Simulation summary

crystal	symmetry	case	theory	remark	result
CuAlBr4	P-42c	Se on Br's site	hybrid DFT (HSE06)	further charges may be stable	transition level above valence band (0/-1) 1.73 eV; transition level below conduction band (0/-1) 2.25 eV
LiAg3	Pm-3m, #221	-	rSCAN	-	formation energy -0.1 eV per atom
Hf gate on HfO2	-	-	r2SCAN with HSE06 band edges	a learned potential made the glass; doubtful	hole barrier 4.42 eV
SmRu2Ge2	I4/mmm	(001) surface, ending in half a plane of Sm over Ge	DFT (r2SCAN)	-	work function 2.5 eV
Sr2EuUO6	P2_1/c, #14	-	DFT (r2SCAN)	-	states at Fermi level with spin-orbit coupling 1.05 per eV per atom
Rb2Mg3HgF12	R-3m, #166	-	DFT (r2SCAN)	-	electrons per atom (filled shells, Rb 4p) 6.0; band centre from the valence band top (filled shells, Rb 4p) -7.55 eV; electrons per atom (filled shells, Hg 5d) 9.3; band centre from the valence band top (filled shells, Hg 5d) -5.94 eV; electrons per atom (filled shells, F 2p) 5.7; band centre from the valence band top (filled shells, F 2p) -1.76 eV
Lu24Cu23BO72	P-1, #2	-	r2SCAN+U	-	formation energy -2.3 eV per atom
Li4Ca2MgSi2N6	C2/m, #12	-	DFT (r2SCAN)	-	elastic constant (C11) 188 GPa; elastic constant (C12) 41.5 GPa; elastic constant (C13) 64.1 GPa; elastic constant (C22) 254 GPa; elastic constant (C23) 67.7 GPa; elastic constant (C33) 237 GPa
Pb3MgTa2O9	P-3m1, #164	-	hybrid DFT (HSE06)	-	calculated band gap 3.7 eV
NiF3	P2/m	-	r2SCAN+U+rVV10	-	formation energy -1.6 eV per atom
Be5Te3Se2	I-4m2, #119	lithium atom occupying a beryllium lattice site, under growth conditions most conducive to the defect, on the 2a site at (0, 0, 0)	r2SCAN with HSE06 band edges	-	formation energy with Fermi level at valence band top (charge 0) 1.02 eV; formation energy with Fermi level at valence band top (charge -1) 1.13 eV
SrCuScSe2S	Cmcm, #63	nitrogen atom occupying a selenium lattice site, in the growth regime where the defect forms most readily	r2SCAN with HSE06 band edges	further charges may be stable	formation energy with Fermi level at valence band top (charge 0) 3.04 eV; formation energy with Fermi level at valence band top (charge -1) 3.18 eV